DFT results

| Crystal | Method | Remark | Electron barrier [eV] | Hole barrier [eV] |
|---|---|---|---|---|
| a-Ge$_{0.9}$Ga$_{0.1}$O$_{1.95}$ on top of ML WSe$_{2}$ | r2SCAN with hybrid band edges | a learned potential made the glass; this method failed its lab check | -0.31 | 5.174 |
| Ni$_{5}$Ge$_{3}$(100)/Mg$_{2}$Ge(110) contact | r2SCAN+rVV10 with HSE06 band edges | this method failed a lab check: a barrier's change between two metals on one substrate | 0.168 | 0.253 |
| Fd-3m Ti2C(110) on Pm-3m BaZrO3(110), fit 2 | r2SCAN+rVV10 with HSE06 band edges | this method failed a lab check: a barrier's change between two metals on one substrate | 0.517 | 4.16 |
| Cu(100)/AgLaOS(001) contact, fit 2 | r2SCAN+rVV10 with HSE06 band edges | this method failed a lab check: a barrier's change between two metals on one substrate | 1.64 | 0.757 |